DFT results

* SrLu2S4 (Fd-3m): DFT-r2SCAN unit cell volume 1521 Å³, number of formula units Z 8
* Pb8SSe3Te4 (R-3m): rev-vdW-DF2 unit cell volume (hexagonal axes, 48 atoms) 1557 Å³
* Pb<sub>3</sub>Sn<sub>5</sub>Si<sub>2</sub> (#44): SCAN unit cell volume 668.4 Å³, number of formula units Z 2
* In<sub>3</sub>Hg<sub>2</sub>Ag<sub>3</sub>Se<sub>8</sub> (#81): PET-MAD-S 1.6 (machine-learned potential) unit cell volume (16 atoms) 454.6 Å³
* TeAsI (P63mc): DFT (LDA) unit cell volume (6 atoms) 179.3 Å³
* CuIr<sub>3</sub>La<sub>2</sub>As<sub>4</sub> (#115): DFT-r2SCAN unit cell volume 187.9 Å³, number of atoms in the cell 10
* Co<sub>4</sub>Mn<sub>2</sub>SiB (#123): DFT-r2SCAN unit cell volume (8 atoms) 81.12 Å³
* Mn<sub>3</sub>CoMgO<sub>8</sub> (#166): PBE+U unit cell volume (hexagonal axes, 39 atoms) 446.5 Å³, volume per atom 11.45 Å³
* HfSbSe4 (C2/m): r2SCAN+D3(BJ) unit cell volume (12 atoms) 315.3 Å³
* NbYC<sub>2</sub> (#166): DFT-PBEsol unit cell volume (hexagonal axes) 154.6 Å³, number of formula units Z 3
* Ga7N2P2As3 (Cm): DFT-PBEsol unit cell volume 508.1 Å³, number of atoms in the cell 28, volume per atom 18.15 Å³
* Ca3RuO5 (Pbcm): DFT-r2SCAN unit cell volume (36 atoms) 486.0 Å³, volume per atom 13.50 Å³
* Zn2GeO3 (P3m1): rev-vdW-DF2 unit cell volume 80.62 Å³, number of formula units Z 1
* CuNa<sub>4</sub>NCl<sub>2</sub> (#71): DFT-r2SCAN unit cell volume (16 atoms) 345.8 Å³, volume per atom 21.61 Å³
* HfZr<sub>3</sub>CN<sub>3</sub> (#99): DFT-r2SCAN unit cell volume 97.54 Å³, number of atoms in the cell 8
* Cu<sub>4</sub>Ag<sub>3</sub>Rh (#10): SevenNet-0 (machine-learned potential) unit cell volume 117.2 Å³, number of formula units Z 1, volume per atom 14.65 Å³